Computed values

| compound | symmetry | system | method | remark | result |
|---|---|---|---|---|---|
| TlGdZnS3 | Cmcm | - | r2SCAN+rVV10 | - | E_form -1.40 eV per atom |
| (Nb₂O₅)₀.₆₈₅(Ta₂O₅)₀.₁₁₇(WO₃)₀.₁₉₈ glass | - | - | r2SCAN+rVV10 | a learned potential made the glass; the cells have voids | Born effective charge averaged over Nb atoms 6.15 e; Born effective charge averaged over O atoms -2.39 e; Born effective charge averaged over Ta atoms 6.55 e; Born effective charge averaged over W atoms 5.64 e |
| Ti₂Fe₄Al₃ | R3̄m | j: 0.95, double counting: fixed, bands: r2scan, kelvin: 600 | r2SCAN+DMFT at 600 K with J = 0.95 eV and a fixed double counting, paramagnetic | - | DMFT gap in the paramagnetic phase 0.0 eV; DMFT mass enhancement 1/Z 1.40; DMFT electronic specific heat coefficient per formula unit 28.1 mJ/(mol K²); DMFT long-time local moment along one axis in the paramagnetic state, maximum over sites 0.50 μ_B; largest single-axis instantaneous local moment from dynamical mean-field theory 1.72 μ_B |
| MgTi₄SnC₂ | P6̄m2 | - | DFT-r2SCAN | - | N(EF) with SOC 0.35 per eV per atom |
| CrIr₂ | Pnma | - | DFT-r2SCAN | The state that began with all its spins parallel has moments of quite other sizes, and lies 108 meV per spin above this order in r2SCAN, which is far less than in the model. So its spins don't follow the model, and none of these values can be relied on | site-averaged Cr spin moment (incl. induced contributions) 1.24 μ_B |
| Mn₇Ti₂O₁₈ | C2/m | - | r2SCAN+U | - | bulk modulus B 180 GPa |
| NaBaCoH6 | F-43m | - | r2SCAN-L | - | E_form -0.46 eV per atom |
| LiC₂O₂ | C2/m | +2% biaxial strain in the (010) plane | HISS | - | frequency of the lowest Γ-point optical mode (negative values denote imaginary frequencies) 87.67 1/cm |
| InCl3 | C2/m | - | BEEF-vdW | - | calculated lowest direct bandgap 3.41 eV |
| Ag2CdGeTe4 | I-42m | - | r2SCAN+rVV10 | - | bulk modulus B 46 GPa |
| C16H12N2O5 | P-1 | - | r2SCAN+rVV10 | - | energy above hull (E_hull) 318 meV/atom; crystal binding energy relative to isolated atoms 5.20 eV per atom; density ρ 1.57 g/cc |
| Li₂HgSnSSe₃ | Cm | - | DFT-PBEsol | - | bulk modulus B 36 GPa |
| Pt₃Ge(211) on an ErMg(110) substrate | - | - | r2SCAN+rVV10 | - | ideal work of separation (W_sep) 4.03 J/m²; shortest distance across the interface 2.54 Å; work function of the film minus that of the substrate 1.44 eV |
| SnO/PtSe₂ vdW heterojunction | - | - | r2SCAN+rVV10 with HSE06 band edges | - | conduction band lineup (top layer measured from the bottom layer) 1.77 eV |
| Ni₆AgS₈ | R3̄ | neutral native sulfur interstitial, 30-atom cell, from the pure elements | DFT (LDA) | doubtful: it includes the strain energy of another functional's geometry | formation energy 0.44 eV |
| Al₂CTe | P4₁2₁2 | - | DFT-r2SCAN | - | cell volume per atom 19.1 A^3/atom |
| Cu₂CdSiS₂Te₂ | C2 | - | MS-PBEl | - | E_form -0.26 eV per atom |
| Ca₄OCl₆ | P6₃mc | - | DFT-r2SCAN | - | cell volume per atom 22.1 A^3/atom |
| D019 Fe3Ge | P63/mmc | - | DFT-r2SCAN | - | bulk modulus B 141 GPa |
| YAlB4 | Pbam | - | DFT-r2SCAN | - | Bader partial charge averaged over Y sites 1.71 e; Bader partial charge averaged over Al sites 2.16 e; Bader partial charge averaged over B sites -0.97 e |
| RbFe₂Se₃ | Cmcm | at 300 K | r2SCAN+rVV10 | - | phonon thermal conductivity in the a direction inside one 100 nm grain 0.50 W m⁻¹ K⁻¹; lattice contribution to the thermal conductivity along b within one grain of size 100 nm 0.36 W m⁻¹ K⁻¹; lattice thermal conductivity along the c axis within a single 100 nm grain 2.2 W m⁻¹ K⁻¹ |
| CuAl₃P₂Se₂ | P4̄m2 | hydrogen interstitial, in the growth that favours it most | r2SCAN with HSE06 band edges | - | formation energy at the VBM for charge state +1 1.07 eV; formation energy at the VBM for charge state -1 2.65 eV |
| LaVGe₃ | P6₃/mmc | - | DFT-r2SCAN | - | E_form -0.64 eV per atom |
| Y₂AgGa | Fm3̄m | - | DFT-r2SCAN | - | net magnetic moment μ 0.00 μB per atom |
| Rb₂Ca₃Br₈ | C2/m | - | r2SCAN+rVV10 | - | bandgap pressure coefficient αP 164 meV/GPa; calculated slope of Eg versus the natural logarithm of volume -2.53 eV; calculated slope of the minimum direct gap vs. ln(V/V0) -1.84 eV; bulk modulus of elasticity 15.5 GPa |
| Y₂B₃C₂ | Cmmm | - | DFT-r2SCAN | - | number of electrons in occupied 4d states per Y atom 1.9; occupied Y 4d band center relative to the Fermi level -3.37 eV; number of electrons in occupied 2p states per B atom 2.4; occupied B 2p band center relative to the Fermi level -4.90 eV; number of electrons in occupied 2p states per C atom 3.4; occupied C 2p band center relative to the Fermi level -4.69 eV |
| SrPd₂ | P6₃/mmc | - | DFT-r2SCAN | - | Bader partial charge averaged over Sr sites 1.33 e; Bader partial charge averaged over Pd sites -0.66 e |
| HfV₃Ga₂N₂ | P3m1 | - | DFT-r2SCAN | - | N(EF) with SOC 0.55 per eV per atom |
| TlNdSiS4 | P21/m | - | r2SCAN+rVV10 | - | occupied S 3p band center relative to the valence band maximum -1.90 eV |
| Ag2O3 | Fdd2 | Ag vacancy | r2SCAN with HSE06 band edges | - | (+/2+) level relative to the valence band maximum 0.19 eV; (+/2+) level's depth below the conduction band minimum 1.56 eV; (-/+) level relative to the valence band maximum 1.54 eV; (-/+) level's depth below the conduction band minimum 0.21 eV |
| Cs₃Li₂Br₃Cl₂ | I4/mmm | - | r2SCAN+rVV10 | - | conduction-band effective mass 0.41 m0 |
| MgCd₄S₃Te₂ | R3m | on the lattice of MgZn4S3Te2 | MACE-MPA-0 (machine-learned potential) | - | frequency of the lowest Γ-point optical mode (negative values denote imaginary frequencies) -38.29 1/cm |